When Zr2NiAuIn (space group Cmmm, no. 65) is calculated with PBEsol, the unit cell volume (20 atoms) is 367.1 Å³. When Al3Ga3As4Sb2 (space group Cm) is calculated with AM05, the unit cell volume is 602.3 Å³ and the number of atoms in the cell is 24. We ran r²SCAN on Rb3RhO4 (space group I4/mmm, no. 139) and found that its unit cell volume (Z = 2) is 313.9 Å³ and its volume per atom is 19.62 Å³. We ran r2SCAN-L on V2MoAu (space group P4/nmm, no. 129) and found that its unit cell volume is 120.7 Å³ and its number of atoms in the cell is 8.